Computed values

## Nd3PS3 in R3c
r2SCAN, quasi-harmonic to first order, at constant pressure, with the electrons' part, if any results
CP (r²SCAN, T = 300 K): 166.6 J/(mol K)

## triclinic SnAg2KBr8 in #2
r2SCAN+rVV10 results
E above hull: 71 meV/atom
E_coh: 2.63 eV per atom
density of states at the Fermi level: 0.11 per eV per atom
bare Sommerfeld coefficient: 3.2 mJ/(mol K²)
density: 4.62 g/cm^3
ΔEf with SOC: -0.748 eV per atom